Within PBEsol, In2PSb (I-42d) is found to have a unit cell volume of 473.7 Å³ and a number of formula units Z of 4.